First-principles data

| Compound | Symmetry | Case | Method | Remark | Result |
|---|---|---|---|---|---|
| MnSnS$_3$ | Pnma | for T = 300 K | r2SCAN+rVV10 | metallic, and in good metals electrons carry most of the heat; the lattice part leaves out scattering by electrons, so may be too high | κ$_{ph}$ ∥ a 0.88 W/mK; κ$_{lat}$ (b axis) 4.1 W/mK; lattice thermal conductivity κ$_l$ in the c direction 0.58 W/mK |
| HfGeTe$_4$ | Cmc2$_1$ | for T = 300 K | r2SCAN+rVV10 | - | median heat-carrier speed in the most thermally conductive direction 1.4 km s⁻¹; median heat-carrier lifetime in the most thermally conductive direction 21 ps |
| BaZn2GeSi | I4mm | - | DFT-r2SCAN | - | imaginary part of the interband dielectric function at 3 eV 20; imaginary part of the interband dielectric function at 5 eV 6.7 |
| Bi$_6$NpO$_{12}$ | R$\bar{3}$ | - | r2SCAN+U | - | μ_Np 1.07 μB |
| amorphous Zn–In–Sn–O (20.6 at.% Zn, 16.8 at.% In, 5.6 at.% Sn and 57 at.% O) | - | - | r2SCAN+rVV10 | a learned potential made the glass; this method failed its lab check; its conductivities tend to be low | AF thermal conductivity at 600 K 0.902 W/mK |
| B2 RhAl | Pm-3m | +1% uniaxial strain along [110] | DFT-PBEsol | - | density of electronic states g(E) within roughly 0.2 eV on either side of the Fermi level 0.302 states/eV per atom; mean Fermi speed 5.306 10⁵ m/s; E$_{strain}$ 1.158 meV/atom; uniaxial stress (+ tensile, − compressive) 2.810 GPa |
| Sr$_2$ZnCd$_3$Al$_2$Si$_2$ | C2 | - | HISS+SOC | - | atomic volume 22.3 Å³/atom |
| In$_{0.8125}$Ga$_{0.1875}$As/In$_{0.5}$Al$_{0.5}$As heterojunction (substrate: In$_{0.625}$Al$_{0.375}$As(001)) | - | - | HSE06 with spin–orbit coupling | - | CBM of In$_{0.5}$Al$_{0.5}$As relative to In$_{0.8125}$Ga$_{0.1875}$As 0.631 eV; VBM of In$_{0.8125}$Ga$_{0.1875}$As relative to In$_{0.5}$Al$_{0.5}$As 0.309 eV; computed energy gap of In$_{0.8125}$Ga$_{0.1875}$As 0.412 eV; computed energy gap of In$_{0.5}$Al$_{0.5}$As 1.35 eV |
| TlZnAsSe$_3$ | P2$_1$/m | - | r2SCAN+rVV10 | - | V$_{zz}$(As) -7.41 ×10²¹ V/m²; As quadrupolar asymmetry parameter η$_Q$ 0.18; absolute value of eQV_zz/h at the arsenic nucleus 55.7 MHz; highest nuclear quadrupole resonance frequency of arsenic 28.0 MHz |
| SrCa2MgAg4 | R-3m | - | DFT-r2SCAN | - | atomic volume 24.9 Å³/atom |
| Mg2CoGa3 | Cmcm | - | DFT-r2SCAN | metallic, and in good metals electrons carry most of the heat | Pugh ratio (K/G) 1.77; longitudinal wave velocity 5.05 km s⁻¹; shear-wave speed c$_s$ 2.87 km s⁻¹; Debye sound velocity v$_D$ 3.19 km s⁻¹; Debye temperature 380 K; minimum lattice thermal conductivity 0.96 W/mK |
| PdGeSeS$_2$ | C2/m | Vac$_{Se}$, growth conditions most conducive to defect formation | r2SCAN+rVV10 with HSE06 band edges | further charges may be stable | energy of formation for net charge 0 with the electron chemical potential at the VBM 1.58 eV; energy of formation for net charge -1 with the electron chemical potential at the VBM 3.17 eV; energy of formation for net charge -2 with the electron chemical potential at the VBM 4.96 eV |
| BaAgCmSe3 | Cmcm | - | r2SCAN+rVV10 | - | net magnetisation 0.00 μB per formula unit |
| strontium lithium aluminum nitride | P$\bar{1}$ | negative charge carriers (e⁻) | r2SCAN with spin–orbit coupling | - | Seebeck coefficient at 300 K and a carrier concentration of 1e+18 cm⁻³ -441 uV/K; Seebeck coefficient at 300 K and a carrier concentration of 1e+19 cm⁻³ -256 uV/K; Seebeck coefficient at 300 K and a carrier concentration of 1e+20 cm⁻³ -140 uV/K; Seebeck coefficient at 300 K and a carrier concentration of 1e+21 cm⁻³ -52 uV/K |
| Sr$_2$Ti$_2$Sb$_2$OF$_2$ | I4/mmm | biaxial ε$_∥$ = +2.25%, (001) plane | DFT-PBEsol | - | lowest zone-center optical phonon frequency (negative if imaginary) 76.22 cm^-1 |
| Yb$_4$As$_2$O | I4/mmm | negative charge carriers (e⁻) | r2SCAN with spin–orbit coupling | The undoped crystal's own electrons and holes change the coefficient by 10 μV/K or more up to 10²⁰ per cm³ at 300 K, up to 10²¹ at 600 K and up to 10²¹ at 900 K, and the second set's often at heavier doping and lower temperature too. Those values hang on the overlap, and on giving electrons and holes the same relaxation time. r2SCAN can close a real gap | Seebeck coefficient at 600 K and a carrier concentration of 1e+18 cm⁻³ -114 uV/K; Seebeck coefficient at 600 K and a carrier concentration of 1e+19 cm⁻³ -114 uV/K; Seebeck coefficient at 600 K and a carrier concentration of 1e+20 cm⁻³ -113 uV/K; Seebeck coefficient at 600 K and a carrier concentration of 1e+21 cm⁻³ -96 uV/K |
| KVTeO$_5$ | P2$_1$/c | - | DFT-r2SCAN | - | V$_{zz}$(K) 1.64 ×10²¹ V/m²; K quadrupolar asymmetry parameter η$_Q$ 0.24; absolute value of eQV_zz/h at the potassium nucleus 2.39 MHz; highest nuclear quadrupole resonance frequency of potassium 1.21 MHz; V$_{zz}$(V) 3.31 ×10²¹ V/m²; V quadrupolar asymmetry parameter η$_Q$ 1 |
| SnSi5 | I-4m2 | +3.6% uniaxial strain along [110] | DFT-r2SCAN | - | lattice parameter a 4.024 angstrom; unit-cell edge length c 16.79 angstrom; ρ 3.169 g/cm3; average nearest-neighbour interatomic distance 2.423 angstrom; shortest Sn nearest-neighbour distance 2.561 angstrom; d$_{max}$ from Sn to its first coordination shell 2.561 angstrom |
| BaCo$_2$Si$_2$O$_7$ | C2/c | - | r2SCAN+U | - | net spin moment 0.00 Bohr magnetons per atom |
| Mg$_8$Rh$_2$Cu | C2/m | - | DFT-r2SCAN | - | nearest-neighbour bond length d(Mg–Rh) 2.66 angstrom; nearest-neighbour bond length d(Mg–Cu) 2.73 angstrom |
| Fm-3m NdTe(100) on P63/mmc AuSn(10-11) | - | - | r2SCAN+rVV10 | - | work of separation W$_{sep}$ 1.50 J m⁻²; minimum atom–atom distance between film and substrate 3.16 angstrom; contact potential across the interface -1.04 eV |
| KMnScTe$_3$ | Cmcm | - | r2SCAN+rVV10 | - | electron effective mass along c 0.88 m₀; a-axis electron effective mass 1.4 m₀; electron effective mass m$_e$* along the b direction 19 m₀ |
| RbKCl$_2$F$_2$ | I4mm | - | DFT-r2SCAN | - | electron effective mass in the ab plane 4.8 m₀; electron effective mass along c 1.1 m₀ |
| Zn$_4$OS$_3$ | P$\bar{4}$3m | - | PBEsol, with HSE06's band energies | - | ambipolar mobility μ$_a$ 59 cm2/V·s |